First-principles data

Crystal; Space group; Functional; Net magnetic moment [μB per atom]
CrB-type YGe; Cmcm; r2SCAN meta-GGA; 0.00